First-principles data

DFT (r2SCAN) gives largely disordered BaIr on amorphous Al2O3 with 4.5 O/nm² between them (remark: a learned potential made the glass; this method failed its lab check) an effective work function of 3.395 eV.
WC gives Ir$_2$AsPO$_8$ [Imm2, No. 44] a density of states within about 0.4 eV of the Fermi energy of 0.258 states/eV per atom and a maximum site-projected spin moment of 0.000 μ_B.
MACE-MPA-0 (machine-learned potential) predicts that Al$_2$VTi$_3$N$_2$ [P3m1, No. 156] has a V/N of 13 Å³/atom.
DFT (r2SCAN) predicts that ZrPuH$_4$ [P4/mmm, No. 123] has a V/N of 11 Å³/atom.
DFT (r2SCAN) predicts that ZnBeNaAs$_2$ [C2/m, No. 12] has a mean Na Bader volume of 9.5 Å^3, a mean Be Bader volume of 3.0 Å^3, a mean Zn Bader volume of 14.8 Å^3 and a mean As Bader volume of 32.0 Å^3.
r2SCAN+rVV10 predicts that Ra$_4$Te$_3$Se [Cmmm, No. 65] has an electron effective mass m$_e$* along the c direction of 0.40 m_0, a m$_e$* along a of 0.40 m_0 and an electron effective mass along b of 0.45 m_0.
r2SCAN+U predicts that Ni2MnF6 [P-31m] has an E$_{form}$ of -2.5 eV atom⁻¹.
r2SCAN+rVV10 and r2SCAN predicts that Sr$_2$OI$_2$ [Ibam, No. 72] has an electron Fröhlich coupling constant of 2.95, an electron polaron binding energy of 71 meV, an effective mass of the electron polaron of 0.92 m_0 and an average LO phonon energy of 23 meV.
hybrid DFT (HSE06) gives GaNiMo$_2$ [F$\bar{4}$3m, No. 216] (lattice fixed to that of Fe$_2$NiGa) a calculated band-gap energy of 0.0 eV.
r2SCAN+rVV10 gives a P$\bar{6}$m2 WC(11$\bar{2}$0)/I4/mcm Mo$_5$Si$_3$(110) stack, lattice match 2 a separation work of 4.71 J/m^2, a smallest cross-interface atomic separation of 1.91 Å and a ΔΦ (WC relative to Mo$_5$Si$_3$) of -0.158 eV.
r2SCAN+rVV10 gives ThMgRb$_2$Te$_4$ [P2/m, No. 10] an E$_{form}$ of -1.3 eV atom⁻¹.
r2SCAN+U+rVV10 predicts that TlCrBrCl2 [P4/mmm] has an Im ε$_{inter}$ at ħω = 3 eV of 0.08 and an Im ε$_{inter}$ at ħω = 5 eV of 3.1.
r2SCAN+rVV10 gives P (phosphorus) [P2/m, No. 10] a band gap pressure coefficient of -147 meV/GPa, a calculated band gap volume deformation potential of 3.49 eV, a calculated direct-gap volume deformation potential a$_V$ of 3.27 eV and a bulk modulus of 23.8 GPa. In experiments on P (red), the bulk modulus is 10.9 GPa (298 K).
DFT (r2SCAN) predicts that TiMn$_2$S$_4$ [C2/m, No. 12] has a largest sphere-integrated spin magnetic moment of 4.06 μ_B.
vdW-DF3-opt1 predicts that Mo$_2$Ta [P6$_3$/mmc, No. 194] has a density of states within about 0.4 eV of the Fermi energy of 0.996 states/eV per atom.
HSE06 + spin-orbit coupling gives hole transport in ZnCd$_4$Se$_5$ [R3m, No. 160] a maximum power factor divided by relaxation time at 300 K of 4.5 ×10¹⁰ W/(m K² s) and a maximum power factor divided by relaxation time at 600 K of 16 ×10¹⁰ W/(m K² s).